First-principles data

1. thiogallate-type cadmium aluminum selenide: r2SCAN+rVV10 and r2SCAN electron Frohlich coupling 0.602, electron polaron binding 19 meV, electron polaron mass 0.24 m_e, mean longitudinal polar phonon 31 meV
2. MgHg3RhNi (C2/m): r2SCAN+rVV10 volume 19.6 Å³/atom
3. monoclinic Cm₂Cl₅ (C2/c): HSE06 theoretical band gap 0.50 eV
4. rhombohedral VMn₃Br₈ (R3̄m): r2SCAN+U+rVV10 shifted to the HSE06 gap refractive index at long wavelengths 1.95, electronic permittivity 3.81, refractive index at 589 nm 2.00, birefringence at long wavelengths 0.052, birefringence at 589 nm 0.060, Abbe number 29
5. monoclinic manganese bismuth selenide (C2/m): r2SCAN+rVV10 bulk modulus 37 GPa
6. monoclinic MoO₂(101̄)/orthorhombic BaSiN₂(010) stack: r2SCAN+rVV10 shortest distance across 2.79 Å, interface dipole 4.22 eV
7. rhombohedral TlRuS₂O₈ (R3̄): r2SCAN Curie Weiss temperature -2.9 K
8. cubic CdCa₂Si (Fm3̄m): PET-OMAD-S (machine-learned potential) lowest optical phonon at the zone centre (negative if imaginary) 97.04 cm⁻¹